{"compound": "FePdAl₂", "space_group": "P4/mmm", "system": "double counting: fixed, bands: pbesol, kelvin: 600", "method": "PBEsol+DMFT at 600 K with a fixed double counting, paramagnetic", "paramagnet's gap by DMFT [eV]": 0.0, "mass enhancement by DMFT": 1.28, "electronic heat capacity coefficient γ by DMFT, per formula unit [mJ/(mol K²)]": 3.7, "paramagnet's largest lasting local moment along one axis by DMFT [μB]": 0.22, "largest instantaneous local moment along one axis by DMFT [μB]": 1.63}
{"compound": "MnPt₅", "space_group": "C2/m", "method": "r²SCAN", "mean Bader basin volume (Mn) [Å³]": 9.7, "mean Bader basin volume (Pt) [Å³]": 16.2}
{"compound": "Ba3SrPtBi2", "space_group": "Immm", "method": "r2SCAN shifted to the HSE06 gap+SOC", "refractive index at long wavelengths": 3.76, "electronic permittivity": 14.2, "refractive index at 589 nm": 3.14, "birefringence at long wavelengths": 0.438, "birefringence at 589 nm": 0.559, "onset of direct absorption at 1 per μm [eV]": 0.75}
{"compound": "GeRu2O5", "space_group": "C2/c", "method": "r²SCAN", "largest atomic moment [μB]": 0.63, "magnetisation [T]": 0.28}